r2SCAN+rVV10 predicts that Ba₇At₂Cl₁₂ [P6̄] has a closest Ba–Cl contact distance of 3.02 Å and a closest Ba–At contact distance of 3.85 Å.
r2SCAN+rVV10 gives AmFrPo₂ [R3̄m] a closest Am–Po contact distance of 3.25 Å and a closest Fr–Po contact distance of 3.94 Å.
DFT-r2SCAN predicts that the Hf-Fe-Ga compound HfFeGa₂ [Pnma] has a closest Fe–Ga contact distance of 2.42 Å and a closest Hf–Ga contact distance of 2.77 Å.
DFT-r2SCAN predicts that BaCaAu₅Si₂ (barium calcium gold silicide) [P4/mmm] has a closest Au–Si contact distance of 2.41 Å, a closest Ca–Au contact distance of 3.04 Å and a closest Ba–Au contact distance of 3.36 Å.
DFT-r2SCAN predicts that Y₃Rh₄As₄ (yttrium rhodium arsenide) [Immm] has a closest Rh–As contact distance of 2.51 Å and a closest Y–As contact distance of 2.90 Å.
DFT-r2SCAN gives Y₂AgGe (yttrium silver germanide) [Amm2] a closest Ag–Ge contact distance of 2.79 Å and a closest Y–Ge contact distance of 3.03 Å.
DFT-r2SCAN predicts that VAlB₄ (vanadium aluminum boride) [P6/mmm] has a B–B nearest-neighbor distance of 1.70 Å, a closest V–B contact distance of 2.35 Å and a closest Al–B contact distance of 2.36 Å.
DFT-r2SCAN gives the Ti-Ni-Pd compound TiNi₆Pd [P4/mmm] a Ni–Ni nearest-neighbor distance of 2.51 Å, a closest Ti–Ni contact distance of 2.52 Å and a closest Ni–Pd contact distance of 2.54 Å.
r2SCAN+rVV10 gives C10H12MnO4P [P-1] a closest H–C contact distance of 1.09 Å, a closest C–O contact distance of 1.15 Å, a closest H–P contact distance of 1.42 Å and a closest Mn–C contact distance of 1.80 Å.
DFT-r2SCAN predicts that the Mn-Co-Zn compound MnCo₄Zn₂ [Cmmm] has a Co–Co nearest-neighbor distance of 2.37 Å, a closest Mn–Co contact distance of 2.52 Å and a closest Co–Zn contact distance of 2.54 Å.
DFT-r2SCAN predicts that PdSrGeSi₂ [I4mm] has a closest Pd–Si contact distance of 2.43 Å, a closest Pd–Ge contact distance of 2.58 Å and a closest Sr–Ge contact distance of 3.25 Å.
DFT-r2SCAN gives LiPdF₃ (lithium palladium fluoride) [Immm] a closest Li–F contact distance of 1.93 Å and a closest Pd–F contact distance of 1.94 Å.
DFT-r2SCAN predicts that TaRu2P [Cmcm] has a closest Ru–P contact distance of 2.31 Å and a closest Ta–P contact distance of 2.56 Å.
DFT-r2SCAN gives the Ta-Pt compound Ta₃Pt₅ [P4/mmm] a closest Ta–Pt contact distance of 2.70 Å and a Pt–Pt nearest-neighbor distance of 2.75 Å.
DFT-r2SCAN predicts that FeRhAs (iron rhodium arsenide) [P2₁/m] has a closest Rh–As contact distance of 2.39 Å and a Fe–Fe nearest-neighbor distance of 2.40 Å.
r2SCAN+rVV10 predicts that Tl₂CuSe₂O₆ [C2/m] has a closest Se–O contact distance of 1.69 Å, a closest Cu–O contact distance of 1.92 Å and a closest Tl–O contact distance of 2.47 Å.
r2SCAN+U gives RaMn₂O₃ (radium manganese oxide) [Immm] a closest Mn–O contact distance of 2.07 Å and a closest Ra–O contact distance of 2.87 Å.
DFT-r2SCAN predicts that LaCuC (lanthanum copper carbide) [C2/m] has a C–C nearest-neighbor distance of 1.31 Å, a Cu–Cu nearest-neighbor distance of 2.41 Å and a closest La–C contact distance of 2.52 Å.
r2SCAN+rVV10 predicts that Zr₂CBi₂ [R3̄m] has a closest Zr–C contact distance of 2.32 Å and a closest Zr–Bi contact distance of 3.19 Å.
DFT-r2SCAN gives LaP2 [Cc] a P–P nearest-neighbor distance of 2.18 Å and a closest La–P contact distance of 2.94 Å.
r2SCAN+rVV10 predicts that Hg₆As₂BrCl₂ [P1̄] has an As–As nearest-neighbor distance of 2.47 Å, a closest Hg–Cl contact distance of 2.49 Å, a closest Hg–As contact distance of 2.52 Å and a closest Hg–Br contact distance of 2.99 Å.
DFT-r2SCAN predicts that LiSr2ScB4O10 [P21/c] has a closest B–O contact distance of 1.34 Å, a closest Li–O contact distance of 1.98 Å, a closest Sc–O contact distance of 2.09 Å and a closest Sr–O contact distance of 2.48 Å.
DFT-r2SCAN predicts that the Sc-In compound ScIn₂ [Pnma] has a closest Sc–In contact distance of 3.02 Å and an In–In nearest-neighbor distance of 3.07 Å.
DFT-r2SCAN gives the Ti-Ta-Co compound TiTa₃Co₂ [Fmm2] a Co–Co nearest-neighbor distance of 2.50 Å, a closest Ta–Co contact distance of 2.57 Å and a closest Ti–Co contact distance of 2.57 Å.